{"compound": "Cs3F2I", "space_group": "P-3m1", "method": "SevenNet-0 (machine-learned potential)", "volume of the unit cell [Å³]": 224.7, "number of formula units Z": 1}
{"compound": "SnF4", "space_group": "I4/mmm", "method": "PBEsol", "unit cell volume (Z = 2) [Å³]": 137.7}
{"compound": "Fe₇Pd₉", "space_group": "I4/mmm", "method": "HSE06", "remark": "not the ground state", "cell volume V (32 atoms) [Å³]": 469.9, "volume per atom [Å³]": 14.69}
{"compound": "Ca₂MgNBi", "space_group": "P4/mmm", "method": "revPBE0", "unit cell volume (Z = 1) [Å³]": 108.3}
{"compound": "TaV2Al", "space_group": "Fm-3m", "method": "r2SCAN", "conventional cell volume (16 atoms) [Å³]": 247.2}
{"compound": "shandite-type Co₃Sn₂S₂", "method": "LDA", "unit-cell volume (hexagonal axes, 21 atoms) [Å³]": 305.8}
{"compound": "YAu₂Zn₃", "space_group": "P6/mmm", "method": "r2SCAN", "cell volume V [Å³]": 107.3, "number of atoms in the cell": 6, "volume per atom [Å³]": 17.88}
{"compound": "BaPdGeSi₂", "space_group": "I4mm", "method": "r2SCAN", "unit cell volume [Å³]": 206.4, "number of formula units Z": 2}